DFT results

Crystal & Symmetry & Theory & Photon energy at which the direct absorption coefficient reaches 1 μm⁻¹ [eV] & Calculated excess of the optical onset over the energy gap [eV] & Photon energy at which the direct absorption coefficient reaches 10 μm⁻¹ [eV] & α$_{direct}$ at λ = 589 nm [per μm] & η$_{max}$ of an ideal 0.5 μm thick solar cell (direct transitions only) [%] \\
\hline
BaAlB$_4$O$_8$(OH)·H$_2$O & C2/c & r2SCAN shifted to the HSE06 gap & 7.73 & 0.45 & 8.58 & 0.00 & 0.0 \\
FeZrCl$_6$ & C2/c & r2SCAN+U+rVV10 shifted to the HSE06 gap & 3.31 & 0.04 & 4.14 & 0.00 & 1.7 \\
C$_5$H$_5$NS & P2$_1$/c & r2SCAN+rVV10 shifted to the HSE06 gap & 3.37 & 0.11 & 3.46 & 0.00 & 1.8 \\
C$_{14}$H$_{18}$Cl$_2$N$_2$O$_2$ & P$\bar{1}$ & r2SCAN+rVV10 shifted to the HSE06 gap & 4.49 & 0.19 & 4.50 & 0.00 & 0.0 \\
Tl$_2$HgBr$_4$ & C2/m & r2SCAN+rVV10 shifted to the HSE06 gap & 2.97 & 0.20 & 3.29 & 0.00 & 5.0 \\
Rb3La2AcSe6 & C2/m & r2SCAN+rVV10 shifted to the HSE06 gap & 3.39 & 0.30 & 3.51 & 0.00 & 1.6 \\
YBiHgO$_4$ & C2/m & r2SCAN shifted to the HSE06 gap & 3.22 & 0.15 & 3.85 & 0.00 & 2.6 \\
PuGeF7 & P21 & r2SCAN shifted to the HSE06 gap & 3.68 & 0.01 & 7.00 & 0.00 & 0.4 \\
potassium thiobenzoate (C$_7$H$_5$KOS) & C2/c & r2SCAN+rVV10 shifted to the HSE06 gap & 3.70 & 0.21 & 3.86 & 0.00 & 0.7 \\
C$_{15}$H$_{14}$N$_2$O & P$\bar{1}$ & r2SCAN+rVV10 shifted to the HSE06 gap & 5.05 & 0.17 & 5.23 & 0.00 & 0.0 \\
Hg$_2$CdO$_2$(SO$_4$) & P$\bar{1}$ & r2SCAN shifted to the HSE06 gap & 4.18 & 1.08 & 5.25 & 0.00 & 0.2 \\
monoclinic libethenite (copper hydroxide phosphate) & - & r2SCAN shifted to the HSE06 gap & 3.88 & 0.05 & 3.96 & 0.00 & 0.1 \\